Calculated properties

Q: What does r2SCAN+rVV10 with HSE06 band edges give for an As2Te3(100)/AuBr(001) stack?
A: The valence band step from AuBr to As2Te3 is 0.98 eV and the conduction band step from AuBr to As2Te3 is -0.86 eV.

Task: estimate the r²SCAN result for La2Pt7Al12 (space group P-6).
Answer: unscreened Drude ħω_p 3.37 eV, smallest principal value of unscreened ħω_p 2.04 eV, lowest plasmon excitation energy 16.10 eV, solar absorptance at zero transmittance 42 %, visible light transmission (VLT) through a 10 nm film 27 % and width of the photon-energy range with hyperbolic dispersion 0.00 eV

Q: What does r²SCAN give for Cr2MnNa2Se6 (space group C2/m)?
A: The opposite-spin valence band edge below the VBM is 0.14 eV and the CBM offset between the two spin channels is 0.90 eV.

Q: What does HSE06 give for a missing oxygen atom (v_O) in SnBiSbO6 (space group P-31c) (remark: further charges may be stable)?
A: The (2+/0) level relative to the valence band maximum is 1.69 eV, the (2+/0) level's depth below the conduction band minimum is 1.75 eV, the (0/2-) level relative to the valence band maximum is 3.07 eV and the (0/2-) level's depth below the conduction band minimum is 0.37 eV.

Q: What does r2SCAN+DMFT at 600 K with no U on the anions and a fixed double counting give for CoFeP2 (space group P21/m)?
A: The T_vis of a 10 nm metal film from DMFT is 28 %, the computed paramagnetic-state gap in the dynamical mean-field theory calculation of optical properties is 0.0 eV, the DMFT optical spectral weight below 0.5 eV relative to band theory is 92 %, the DMFT absorption coefficient at 5000 nm is 25.0 per μm, the DMFT-calculated reflectivity R at λ = 5000 nm is 87 % and the share of incident solar energy absorbed by a flat surface in DMFT is 52 %.

Q: What does r2SCAN+rVV10 give for CrSn2O12P2 (space group P21/c)?
A: The ΔE_f is -2.09 eV per atom.

Q: What does r2SCAN+rVV10 give for C28H26N4NiS4 (space group P-1)?
A: The ΔE_f is -0.01 eV per atom.

Q: What does r2SCAN+D3(BJ) give for Sn2HfSe5S (space group Cm)?
A: The computed direct band gap is 0.997 eV.

Q: What does HSE06 give for a (11-20) thin film of Ca2SF2 (about 10 Å thick, orientation given in the ordered crystal's axes, with lead in place of the outermost calcium)?
A: The computed E_g is 3.14 eV.

Q: What does r²SCAN give for Sc2Sr2Si2O (space group I4/mmm)?
A: The interband part of Im ε(ω) at a photon energy of 3 eV is 9.4 and the interband part of Im ε(ω) at a photon energy of 5 eV is 4.9.

Task: estimate the r2SCAN+rVV10 with HSE06 band edges result for Ge vacancy in Ba2GeTe2Se2 (space group P21/m) (in the growth that favours it most).
Answer: defect formation energy at mid-gap 1.85 eV

Q: What does r2SCAN+rVV10 give for C12H11NO2S (space group P-1)?
A: The elastic stiffness C44 is 7.9 GPa, the elastic stiffness C55 is 10.8 GPa, the elastic stiffness C66 is 1.7 GPa, the elastic stiffness C14 is 0.9 GPa, the elastic stiffness C15 is 1.1 GPa and the elastic stiffness C16 is 0.7 GPa.

Q: What does r²SCAN give for Li10ZnP4S16 (space group P1)?
A: The main component V_zz of the EFG tensor at Zn is -2.55 ×10²¹ V/m², the EFG asymmetry parameter η at the Zn site is 0.66, the modulus of the zinc nuclear quadrupole coupling e²Qq/h is 7.52 MHz and the max. NQR freq. (Zn) is 2.10 MHz.

Q: What does r2SCAN with HSE06 band edges give for antisite molybdenum on the samarium sublattice (Mo_Sm) in beta-Mo2SmRbO8 (in the growth environment that most promotes this defect)?
A: The formation energy in the +2 charge state with the Fermi level at the valence band maximum is -3.78 eV, the formation energy in the +1 charge state with the Fermi level at the valence band maximum is -1.73 eV, the formation energy in the 0 charge state with the Fermi level at the valence band maximum is 1.25 eV and the formation energy in the -1 charge state with the Fermi level at the valence band maximum is 6.26 eV.

Task: estimate the r²SCAN result for the (031) surface of Ti3BO (space group Pmn21).
Answer: surface energy per unit area 2.38 J/m^2

Task: estimate the r²SCAN result for Rh2FeLa6 (space group P21/c).
Answer: ΔE_f -0.29 eV per atom

Task: estimate the r²SCAN result for amorphous Fe61Co19Zr14B6 (remark: a learned potential made the glass).
Answer: mass density ρ_m 7.56 g/cm3

Task: estimate the vdW-DF2 result for W5Ta3 (space group Im-3m) (remark: without LO-TO splitting).
Answer: highest-frequency Γ mode without LO–TO splitting 193 1/cm

Task: estimate the r2SCAN+rVV10 result for the HfB12(110)/Y2O3(110) interface (remark: this method failed a lab check: work of separation).
Answer: work of separation 2.65 J/m^2

Task: estimate the r²SCAN result for the (100) surface of VBiO3 (space group Pnma) (8.4 Å film).
Answer: mean nearest-neighbour (NN) spacing 2.022 Å, slab thickness between the outermost nuclei 7.569 Å and closest atom–atom distance 1.806 Å

Task: estimate the r²SCAN result for IrZr (space group Cmcm).
Answer: interband part of Im ε(ω) at a photon energy of 0.5 eV 61, interband part of Im ε(ω) at a photon energy of 0.75 eV 51, interband part of Im ε(ω) at a photon energy of 1 eV 32, interband part of Im ε(ω) at a photon energy of 1.25 eV 18, interband part of Im ε(ω) at a photon energy of 1.5 eV 22 and interband part of Im ε(ω) at a photon energy of 2 eV 25

Q: What does r²SCAN give for AuCuZr (space group I4mm)?
A: The Fermi-level DOS projected onto Zr 4d orbitals (per eV per Zr atom) is 0.69, the Fermi-level DOS projected onto Cu 3d orbitals (per eV per Cu atom) is 0.062 and the Fermi-level DOS projected onto Au 5d orbitals (per eV per Au atom) is 0.054.

Task: estimate the r²SCAN result for LuB4 (space group P4/mbm).
Answer: main component V_zz of the EFG tensor at Lu -3.53 ×10²¹ V/m², EFG asymmetry parameter η at the Lu site 0.23, modulus of the lutetium nuclear quadrupole coupling e²Qq/h 298 MHz and max. NQR freq. (Lu) 63.6 MHz

Q: What does PBEsol give for Al4Au3ZnMg2Sr2 (space group Cm)?
A: The ΔE_f is -0.50 eV per atom.